First-principles data

Within LDA, BSeCl (Amm2) (+2% uniaxial strain along [010]) is found to have a theoretical lowest direct bandgap of 1.702 eV. Within HSE06, on the structure from r2SCAN+rVV10, Ca₄MnS₅ (I4̄) is found to have an electronic contribution to the dielectric constant of 3.58. Within r2SCAN, FeCoAl(112̄0) surface (P3m1) (FeCoAl termination above FeCoAl) is found to have a local moment on the iron atoms nearest the surface of 2.88 μB and a local moment on the cobalt atoms nearest the surface of 1.50 μB. Within r2SCAN+rVV10, CsAuO (I4/mmm) is found to have a shortest Au–O bond length of 2.03 Å and a shortest Cs–O bond length of 2.99 Å. Within r2SCAN with HSE06 band edges, a Co-on-Zn substitution in SrZn₂O₃ (Immm) (remark: further charges may be stable) is found to have a ZPL for capture of a valence-band hole (initial charge state 0) of 1.57 eV, a reorganisation energy λ for hole capture by a centre of charge 0 of 0.94 eV, a mean phonon energy ħω for hole capture at q = 0 of 57 meV, a lower limit of the Huang-Rhys parameter for hole capture at q = 0 of 16.6 and a free-to-bound emission peak (radiative hole capture, initial q = 0) of 0.63 eV. Within r2SCAN, Sr₂AgGe (Fm3̄m) is found to have a L* of 75, a CIELAB a* of 4, a b* (CIELAB color) of -7 and a chroma C* of 8. Te₇S₂ (C2) was studied in r2SCAN's bands fitted to HSE06's (with spin-orbit coupling), where its Eg used (HSE06+SOC) equals 0.95 eV. Within PET-OMat-S (machine-learned potential), Cu₂GaAsSe₄ (I4̄2m) (remark: without LO-TO splitting) is found to have a maximum zone-center phonon frequency (no LO-TO splitting) of 215 1/cm. HfSiC₂ (P6₃mc) (at 5 GPa) was studied in HSE06, where its theoretical lowest direct bandgap equals 1.777 eV. Within r2SCAN+rVV10 shifted to the HSE06 gap, Sr₅Bi₂Te₂S₆ (P3̄m1) is found to have a n∞ of 2.80, an electronic contribution to the dielectric constant of 7.84, a n(589 nm) of 3.37, a long-wavelength birefringence of 0.123, a 589 nm birefringence of 0.386 and a direct-transition absorption onset at α = 1 × 10⁴ cm⁻¹ of 1.97 eV. Within HSEsol, a (110)-oriented film of Mg₂Sc₃Ni₂ (about 11 Å thick (on the ordered crystal's own axes), with Li for the outermost Mg) is found to have an electronic density of states near the Fermi level (within about 0.2 eV) of 0.511 states/eV per atom, a spin polarization near the Fermi level of -4.12 % and a largest local magnetic moment (spin contribution) of 0.603 μB. Within vdW-DF2, HfSSe (C2/m) is found to have a hole effective mass mh* harmonically averaged over directions of 0.285 m₀.